Calculated properties

Sc3RuIn (Fmmm) by r2SCAN meta-GGA -> 5p-projected electron count per In site in the occupied bands 2.7, centroid of the occupied In 5p PDOS (EF = 0) -2.37 eV
NiV3(PO4)6 (P1) by r2SCAN+U -> mean Ni Bader volume 7.4 Å³, mean V Bader volume 6.1 Å³, mean P Bader volume 2.8 Å³, mean O Bader volume 15.2 Å³
MoRhPt (Imm2) by r2SCAN meta-GGA -> Vzz at the Mo nucleus -2.88 ×10²¹ V/m², unsigned quadrupole coupling constant (QCC) of Mo 1.53 MHz, highest pure quadrupole resonance frequency of molybdenum 0.457 MHz, Vzz at the Rh nucleus 3.54 ×10²¹ V/m², EFG asymmetry parameter η at the Rh site 0.84
LiNbIrAl (F-43m) by GGA-PBEsol -> polycrystalline P-wave velocity 5.809 km s⁻¹, polycrystalline transverse sound velocity 3.271 km s⁻¹, Debye temperature derived from elastic moduli 446.4 K